Tl4CaMn3F12 [Im-3m] was studied in r2SCAN+U, where its highest NQR line (Mn) equals 4.80 MHz. Pt4Cu [R-3m] was studied in r2SCAN, where its formation energy equals -0.07 eV per atom. Within HSE06, a phosphorus-on-oxygen substitution in melt-quenched amorphous SiO (atomic ratio Si:O = 33.3:66.7) (mean over sites) (remark: this method failed its lab check; a learned potential made the glass; HSE06 spreads holes too much in silica) is found to have an effective correlation energy U (charge 0) of 2.26 eV. CsPaB2O6 [Pmn21] was studied in r2SCAN shifted to the HSE06 gap, where its onset of direct absorption at 1 per μm equals 5.74 eV, its theoretical onset above band gap equals 0.48 eV, its onset of direct absorption at 10 per μm equals 5.89 eV, its direct absorption at 589 nm equals 0.00 per μm and its efficiency of an ideal solar cell 0.5 μm thick by direct absorption equals 0.0 %. PrAs [Fm-3m] was studied in vdW-DF-cx, where its lattice constant a equals 6.017 Å. When it is measured, a = 6.009 Å (NaCl type). Within r2SCAN+SOC, hole transport in Ba2Zr7O16 [R-3] is found to have a Seebeck coefficient at 900 K (doping 1e+18 per cm³) of 812 μV/K, a Seebeck coefficient at 900 K (doping 1e+19 per cm³) of 613 μV/K, a Seebeck coefficient at 900 K (doping 1e+20 per cm³) of 416 μV/K and a Seebeck coefficient at 900 K (doping 1e+21 per cm³) of 225 μV/K. Within r2SCAN, Sr3MgGe2O8 [C2/c] is found to have a mean electron effective mass of 0.42 electron masses. Within r2SCAN, Y3Mg3PdCuAg [P-6] is found to have a plasma frequency of 3.75 eV, a rms Fermi velocity of 3.81 ×10⁵ m/s, a resistivity times mean free path of 14.7 ×10⁻¹⁶ Ω m², a lowest plasma frequency of 2.92 eV, a highest plasma frequency of 5.01 eV and a resistivity times mean free path along best axis of 8.26 ×10⁻¹⁶ Ω m². Within r2SCAN, NaCoIO6 [P312] is found to have an energy above hull of 16 meV/atom, a cohesive energy of 3.57 eV/atom, a density of 4.60 g/cm³ and a formation energy with spin-orbit coupling of -0.883 eV/atom. Within r2SCAN, ScZnAl [Immm] is found to have a colour CIELAB (L*) of 74, a colour CIELAB (a*) of 2, a colour CIELAB (b*) of 9 and a colour CIELAB (C*) of 9. Within PBEsol, Ba2AuAg3Ge4 [P-4m2] (at 6 GPa) is found to have a density of states within about 0.2 eV of the Fermi level of 0.458 states/eV per atom. Within r2SCAN, a neutral missing gold atom in Ni2Cu8Au [C2/m] (Au-rich) is found to have a formation energy of 1.26 eV. Within r2SCAN, AgZn4Al2 [R-3m] is found to have an absorption of a small sphere in water (400 to 700 nm) of 3.5 μm²/μm³ and an absorption of a small sphere in water (700 to 1350 nm) of 1.1 μm²/μm³. Within r2SCAN, Rb2Tl2RhO6 [C2/m] is found to have a states at the Fermi level per eV per atom of its element (Tl 6s) of 0.017, a states at the Fermi level per eV per atom of its element (Tl 6p) of 0.064, a states at the Fermi level per eV per atom of its element (Rh 4d) of 1.80 and a states at the Fermi level per eV per atom of its element (O 2p) of 0.21. ZrIrBi [F-43m] was studied in r2SCAN, where its relative energy of the ZrBeSi-type form equals 510 meV per atom. Ti4VAu3 [P4/mmm] was studied in r2SCAN, where its field gradient Vzz (V) equals 5.85 ×10²¹ V/m², its field gradient's asymmetry (V) equals 0.00, its quadrupole coupling size (V) equals 7.35 MHz and its highest NQR line (V) equals 1.57 MHz.